Calculated properties

At the r²SCAN level, Cr1 Li4 O5 (C2/c, monoclinic) shows a m*_DOS (electrons) of 14 m₀, a conduction-band effective DOS at 300 K of 1.3e+21 cm^-3, an E_CB2 − E_CB1 of 0.00 eV, a m_h of 2.7 m₀, a m_dh* of 5.6 m₀ and an effective density of states in the valence band at 300 K of 3.4e+20 cm^-3. At the r2SCAN+rVV10 level, Na3TlAs2 (Ibam) shows a m*_DOS (electrons) of 0.22 m₀, a conduction-band effective DOS at 300 K of 2.5e+18 cm^-3, an E_CB2 − E_CB1 of 0.12 eV, a m_h of 1.3 m₀, a m_dh* of 3.3 m₀ and an effective density of states in the valence band at 300 K of 1.5e+20 cm^-3.